Computed values

formula; symmetry; theory; remark; result
Y2MnCoO6; P-6m2, No. 187; GGA-PBEsol; not the ground state; "unit cell volume (10 atoms) 120.1 Å³; volume per atom 12.01 Å³"
CdGaAlSSe3; P1, No. 1; HSE12; -; "unit cell volume 177.5 Å³; number of formula units Z 1"
ScNbSi2; Pmc21; GGA-PBE; -; unit cell volume (Z = 2) 131.3 Å³
SnGe5; P2_1/m, No. 11; r2SCAN meta-GGA; -; "unit cell volume 297.4 Å³; number of formula units Z 2; volume per atom 24.78 Å³"
Cu2MgCl4; Aem2, No. 39; GFN1-xTB (tight binding); -; "unit cell volume 646.2 Å³; number of formula units Z 4"
Ni3Cu2; R-3m, No. 166; EAM (force field); -; "unit cell volume (hexagonal axes, 15 atoms) 170.2 Å³; volume per atom 11.35 Å³"
Y3Pd2Zn; P-3m1, No. 164; GGA-PBEsol; -; "unit cell volume 253.4 Å³; number of formula units Z 2; volume per atom 21.12 Å³"
LiO3; Imm2; GGA-PBEsol; -; unit cell volume (8 atoms) 74.93 Å³
PdH; Fm-3m, No. 225; r2SCAN meta-GGA; -; unit cell volume (Z = 4) 68.96 Å³
Ag2CdSiTeSe3; Cm, No. 8; r²SCAN+rVV10; -; unit cell volume (16 atoms) 424.6 Å³
In3GaAs3Sb; Cm; r2SCAN meta-GGA; -; unit cell volume (16 atoms) 458.1 Å³
RbCuPdSe5; P2_1/m, No. 11; r2SCAN meta-GGA; -; "unit cell volume 414.7 Å³; number of atoms in the cell 16"